DFT results

Crystal  Space group  System  experiment  Theory  Remark  ε_s
SrTeO₃  R3c  -  -  r2SCAN  -  10
MgGeN₂  I-42d  -  -  LDA  -  9
skippenite (Bi2TeSe2)  R-3m  -  -  r2SCAN+rVV10  -  73
Mg₃In₂N₄  P-3m1  -  -  r2SCAN  -  22
TiVN₃  Cc  -  -  r2SCAN  -  19
ordered Cs₀.₅Na₀.₅F  R-3m  +1.5% biaxial strain in (0001), no Poisson relaxation  -  PBE  -  16
ordered AuBr₀.₂₅Cl₀.₇₅  Imm2  -  -  PBE+D3(BJ)  -  6
NaN₃  Cm  -  NaN3 (R-3m): static permittivity = 6.4  r2SCAN  -  5
LiBaAs  P63/mmc  -  -  PBEsol  doubtful  30
NaAuF4  P4/mbm  -  -  r2SCAN  -  5
K₄BeSb₂  R-3m  -  -  PBEsol  doubtful  8
NaZr₂H₃O₃  R3m  -  -  r2SCAN+rVV10  -  19
KI  Pm-3m  +2.4% biaxial strain in (110), no Poisson relaxation  unstrained KI (cubic, Fm-3m): static permittivity = 5.1  PBEsol  -  11
ordered Mg₀.₅Zn₀.₅O  R3m  -  -  LDA  -  7
RbTlP₂Se₆  Imm2  -  -  r2SCAN+rVV10  -  15
α-CsCl  Pm-3m  -  static permittivity = 7.2 (table mostly at 300 K)  PBEsol  -  8